DFT (r2SCAN) predicts that Pt3Cs4S5 in R-3 has a volume of the unit cell (hexagonal axes, Z = 12) of 4461 Å³.

DFT (LDA) predicts that HfSSe in P21/m has a volume of the conventional unit cell of 264.4 Å³ and a number of atoms in the cell of 12.

rev-vdW-DF2 predicts that As in Imma has a volume of the unit cell (4 atoms) of 86.81 Å³ and a volume per atom of 21.70 Å³.

r²SCAN+rVV10 gives Sc2ZnN in Cmcm a volume of the conventional unit cell (16 atoms) of 238.7 Å³.